Computed values

Task: estimate the DFT-r2SCAN result for Al₃LaTh (Cmcm).
Answer: unit cell volume 518.6 Å³ and number of formula units Z 4

Q: What does PET-OMat-S (machine-learned potential) give for HgCd3S3Se (P3m1)?
A: The unit-cell volume (8 atoms) is 218.1 Å³ and the volume per atom is 27.26 Å³.

Q: What does DFT-PBEsol give for AlLiO₆Pb₂ (R3)?
A: The unit cell volume (hexagonal axes, Z = 3) is 344.3 Å³.

Task: estimate the DFT-r2SCAN result for LiRe₄Ta (F4̄3m).
Answer: unit cell volume 385.9 Å³, number of formula units Z 4 and volume per atom 16.08 Å³

Q: What does PET-OMAD-S+D3(BJ) (machine-learned potential) give for S₃Sb₂ (C2/m)?
A: The volume of the conventional unit cell is 436.1 Å³, the number of formula units Z is 4 and the volume per atom is 21.81 Å³.

Q: What does r2SCAN+U give for Ti4VO8 (P1)?
A: The cell volume V is 149.4 Å³ and the number of formula units Z is 1.

Task: estimate the DFT-HSE06 result for CrV₈W₃ (C2/m).
Answer: unit cell volume 326.4 Å³, number of atoms in the cell 24 and volume per atom 13.60 Å³

Task: estimate the DFT (LDA) result for Co₂Pb₂Sr (I4/mmm).
Answer: cell volume V (10 atoms) 210.6 Å³ and volume per atom 21.06 Å³

Task: estimate the DFT-PBEsol result for BaS₃Sn (Cmcm).
Answer: volume of the conventional unit cell 479.3 Å³ and number of atoms in the cell 20

Task: estimate the DFT-r2SCAN result for Sc5Sn2Bi (I4/mcm).
Answer: unit-cell volume (32 atoms) 765.4 Å³ and volume per atom 23.92 Å³

Task: estimate the r2SCAN+rVV10 result for CuHgRbS₂ (I4̄m2).
Answer: unit-cell volume 228.1 Å³ and number of atoms in the cell 10

Task: estimate the PET-OMAD-S (machine-learned potential) result for LaYO3 (P-3m1) (remark: doubtful: it relaxed to a cell whose proportions differ from the given one's by over 8%).
Answer: unit cell volume (Z = 2) 151.6 Å³ and volume per atom 15.16 Å³